First-principles data

1. bixbyite In2O3 [Ia-3], Al substituting for In complexed with Mo substituting for In (Al(In)–Mo(In)): r²SCAN ΔE relative to the closest pair (lowest found, q = +3, d = 5.08 Å) 0.38 eV, ΔE relative to the closest pair (lowest found, q = +3, d = 5.13 Å) 0.34 eV
2. ZnSeO3 [Pnma], hole carriers: HSE06 with spin–orbit coupling thermoelectric power at 600 K and a carrier density of 1e+18 cm⁻³ 750 μV K⁻¹, thermoelectric power at 600 K and a carrier density of 1e+19 cm⁻³ 552 μV K⁻¹, thermoelectric power at 600 K and a carrier density of 1e+20 cm⁻³ 355 μV K⁻¹, thermoelectric power at 600 K and a carrier density of 1e+21 cm⁻³ 173 μV K⁻¹